1. Zr3NbO [Pm-3m]: DFT (r2SCAN) atomic volume 18.1 Å^3/atom
2. Ga3S4 [Fd-3m]: DFT (r2SCAN) net magnetization 0.00 μB/atom
3. antiperovskite Ce3AlN(1 1 0) slab [Pm-3m], top layer CeAlN, then 2 Ce: DFT (r2SCAN) electron work function 2.61 eV
4. Sr2Ga5Al3 [P-4m2]: DFT (r2SCAN) Re(ε) at 633 nm 5.2, imaginary part of the dielectric function at 633 nm 29
5. La2Y2PSbBi2 [P2/m]: vdW-DF-cx density of states within about 0.4 eV of the Fermi energy 0.213 states/eV per atom
6. Mn [C2/m]: DFT (r2SCAN) n(Mn 3d) per atom summed over filled states 5.6, occupied Mn 3d band center relative to the Fermi level -3.45 eV
7. Ca2MgAl2Si3O12 [P1], p-type carriers: r2SCAN + spin-orbit coupling (remark: The holes are so heavy that they may hop rather than move in bands, which the calculation assumes) 600 K Seebeck coefficient when doped to 1e+18 carriers per cubic centimeter 847 μV K⁻¹, 600 K Seebeck coefficient when doped to 1e+19 carriers per cubic centimeter 648 μV K⁻¹, 600 K Seebeck coefficient when doped to 1e+20 carriers per cubic centimeter 450 μV K⁻¹, 600 K Seebeck coefficient when doped to 1e+21 carriers per cubic centimeter 250 μV K⁻¹
8. Zr5TaZn4 [P4/mmm]: DFT (r2SCAN) EFG Vzz (Ta) 18.1 ×10²¹ V/m², (Vxx − Vyy)/Vzz at the Ta site 0.00, absolute value of the nuclear quadrupole coupling constant of tantalum 1390 MHz, Ta NQR frequency ν_NQR (highest line) 298 MHz
9. Ti2Co3NiSi2Ge2 [C2]: hybrid DFT (HSE06) density of states within about 0.4 eV of the Fermi energy 0.416 states/eV per atom, mixing enthalpy with respect to C222 Ti2Co3NiSi4 and C222 Ti2Co3NiGe4 2.532 meV/atom
10. C2H9N4Se4P [Cc]: PBEsol+D3 orientationally averaged effective hole mass (harmonic average) 3.453 mₑ
11. SmNi9In2 [P4/mbm]: DFT (r2SCAN) (remark: 4f moments left out) logarithmic volume derivative of the magnetic moment 1.82, hydrostatic bulk modulus 154 GPa
12. Y2Mo2O7 [I41/a]: r2SCAN+U saturation magnetization 0.34 T
13. MoRh3Zn2 [P4/mmm]: DFT (r2SCAN) reflectance trough wavelength 460 nm, reflectance at the dip 56 %
14. BaCoNb2O8 [P-1]: r2SCAN+U shifted to the HSE06 gap n(589 nm) at 20° from the a axis 2.12, RI at 589 nm (21° from the c axis) 2.23, n(589 nm) at 31° from the b axis 2.40
15. Fe2B2O5 [P-1]: revPBE+D3 (remark: D3 may have made this false) spin moment at the Fe site 3.38 μ_B
16. Ba2Ag2AsP [P-6m2], at 300 K: r2SCAN+rVV10 κph 3.1 W m⁻¹ K⁻¹, κL (isotopically pure) 3.1 W m⁻¹ K⁻¹, κL at 100 nm grain size 2.3 W m⁻¹ K⁻¹, lattice thermal diffusivity 2.0 mm²/s, CV/V 1.51 MJ/(m³ K), heat-capacity-weighted anharmonic linewidth (% of frequency) 1.6